## Br6 Nb1 Rb1 Tl1 (C2/c)
r²SCAN+rVV10 results
electron effective mass at 27° from the a axis: 3.6 m₀
electron effective mass along the b axis: 5.2 m₀
effective mass m$_{n}$* for electrons 5° away from [101]: 9.2 m₀